First-principles data

Q: What does SevenNet-0 (machine-learned potential) give for CePtNi3Pd (Imma)?
A: The shear modulus (VRH average) is 45.20 GPa, the polycrystalline Young's modulus (Hill) is 123.3 GPa, the Poisson's ratio (Voigt–Reuss–Hill average) is 0.365, the vL (polycrystal) is 4.382 km s⁻¹, the polycrystalline transverse sound velocity is 2.023 km s⁻¹ and the Debye characteristic temperature from elastic data is 272.2 K.

Q: What does r²SCAN give for Al2ErNi (Cmcm)?
A: The width of the hyperbolic frequency range is 0.00 eV and the average interband dielectric loss factor ε″ over the 800–2500 nm band is 27.